Simulation summary

When SiGe in P-6m2 is calculated with DFT-PBEsol, the cell volume V is 171.4 Å³, the number of formula units Z is 4 and the volume per atom is 21.42 Å³.